Calculated properties

Er2Cr2C3 (C2/m) / DFT-r2SCAN / mean Bader basin volume (Er): 14.8 Å³ / mean Bader basin volume (Cr): 10.7 Å³ / mean Bader basin volume (C): 13.6 Å³
orthorhombic CrPt5 (Cmmm, No. 65) / DFT-r2SCAN / shear modulus: 80.0 GPa / Young's modulus: 216 GPa / Poisson ratio: 0.35 / density: 19 g/cm³ / hydrostatic bulk modulus: 245 GPa / universal anisotropy index: 0.27
tetragonal AsBiGa2 (I-42d, No. 122) / r²SCAN+rVV10 / interband ε2 (3 eV): 13 / interband ε2 (5 eV): 9.9
alpha-Al2O3 (R-3c, No. 167), Zn dopant on an Al site paired with a Ge dopant on an Al site (Zn_Al–Ge_Al) / DFT-HSE06 (remark: some electrons of Ge_Al–Zn_Al(-4) may be the host's own; Ge_Al–Zn_Al(-4) may not be converged) / transition level above valence band (-2/-4): 8.07 eV / transition level below conduction band (-2/-4): 0.03 eV
orthorhombic O3SrTi (Imma, No. 74), O self-interstitial (O_i) / r²SCAN with HSE06 band edges (remark: further charges may be stable; By its imaginary polar vibration the perfect crystal would distort at 0 K, and these numbers are for the undistorted form) / zero phonon line (hole capture at charge -2): 1.81 eV / relaxation energy (hole capture at charge -2): 1.15 eV / mean phonon energy (hole capture at charge -2): 44 meV / lower bound on the Huang Rhys factor (hole capture at charge -2): 25.8 / classical barrier to nonradiative capture (hole capture at charge -2): 0.10 eV / emission peak if radiative (hole capture at charge -2): 0.66 eV
Ac3PN5 (I4/mcm) / DFT-r2SCAN / states at the Fermi level: 0.30 per eV per atom
Co5Al3 (Cmmm) / DFT-r2SCAN / absorption of a small sphere in water (400 to 700 nm): 20 μm²/μm³ / absorption of a small sphere in water (700 to 1350 nm): 5.0 μm²/μm³
trigonal Br6TiV (P-31m, No. 162) / DFT-HSE06 / sizes of the largest moments within atomic spheres (V): 2.35 μB
rhombohedral C3HfTa2V (R3m, No. 160), neutral C vacancy (Vac_C) (next to 6 Ta), 28-atom supercell / DFT-r2SCAN / mean outward shift of the defect site's first shell of neighbours: 0.018 Å / largest shift of a host atom: 0.129 Å
Ta3Cr3C (Fd-3m), (100) surface, ending in half a plane of Cr2C2 over 2 Cr / DFT-r2SCAN / outer atoms move out from slab middle (Cr): -0.35 Å / outer atoms move out from slab middle (C): -0.16 Å
cubic gallium arsenide (100)/cubic zinc selenide (100) interface, coincidence cell 2 / r²SCAN+rVV10 (remark: this method missed its lab check) / conduction offset (film less substrate): -0.41 eV [experimental value: the interface of ZnSe with GaAs: conduction band offset 0.26 eV (in size, (001) face, ZnSe on GaAs(001), Zn-rich interface, photoemission)]
orthorhombic O3W(010) (P2_12_12_1, No. 19), half a layer of WO termination above O, from the bulk band edges / DFT-r2SCAN / surface electron affinity: 6.5 eV [experimental value: O3W (P21/c): surface electron affinity 6.4 eV]
triclinic Ag2Br8KMo (P-1, No. 2) / r²SCAN+U+rVV10 / formation energy: -0.7 eV per atom
tetragonal Se4Ta (P4/mcc, No. 124) / DFT-r2SCAN / nearest neighbours (Se–Se): 2.55 Å / nearest neighbours (Ta–Se): 2.68 Å
orthorhombic CdCsLaS3 (Cmcm, No. 63) / SOGGA / mean electron effective mass: 0.32 electron masses
monoclinic CuSSe2Y4 (P2/m, No. 10) / DFT-r2SCAN / resistivity times mean free path along worst axis: 30.0 ×10⁻¹⁶ Ω m²
orthorhombic Ge4Sc2V3 (Pnma, No. 62) / DFT-r2SCAN / electrons per atom (filled shells, Ge 4p): 3.1 / band centre from the Fermi level (filled shells, Ge 4p): -3.23 eV
K4P2S6·4H2O (P21/c), (010) surface, ending in K over KS / DFT-r2SCAN / outer atoms move out from slab middle (K): -0.44 Å
hexagonal C2IrW3 (P-6m2, No. 187) / G₀W₀@r²SCAN / lifetime of electrons at 2 eV by G0W0: 13.6 fs / inelastic mean free path of electrons at 2 eV by G0W0: 6.1 nm / inelastic mean free path of electrons at 5 eV by G0W0: 1.3 nm / lifetime of holes at 2 eV by G0W0: 10.7 fs / inelastic mean free path of holes at 2 eV by G0W0: 2.9 nm
KBi2CuS4 (Cmc21), Fe on Cu's site / r²SCAN with HSE06 band edges (remark: further charges may be stable) / unpaired electrons (charge +2): 5 / unpaired electrons (charge +1): 4 / unpaired electrons (charge 0): 3
PbBi2Te2Se2 (R-3m) / DFT-HSE06 / calculated band gap: 0.7 eV
KNpV2O8 (C2/m) / DFT-r2SCAN / magnetisation: 0.11 T
rhombohedral CoIr2Mn4 (R-3m, No. 166) / DFT-PBEsol / net magnetic moment: 1.9 μB per atom
cubic Ag3NbTe4 (P-43m, No. 215) / r²SCAN+rVV10 / mean electron effective mass: 1.10 electron masses